Calculated properties

[r2SCAN meta-GGA] trigonal Hf₉N₁₀H₂ in P3̄m1, no. 164: surface energy of the most stable facet and termination = 0.10 J/m2, work function of the most stable termination of the lowest-energy surface = 2.06 eV